Calculated properties

## Mg₀.₃₆₄Cd₀.₆₃₆Se [P6₃mc], statistically disordered mixed crystal
r2SCAN+rVV10 results
mean nearest neighbour distances (Cd–Se): 2.64 Å
mean nearest neighbour distances (Mg–Se): 2.57 Å

## Zn₀.₅Mg₀.₅V₂O₆ [C2/m], statistically disordered mixed crystal
DFT-r2SCAN results
mean nearest neighbour distances (Mg–O): 2.13 Å
mean nearest neighbour distances (Zn–O): 2.13 Å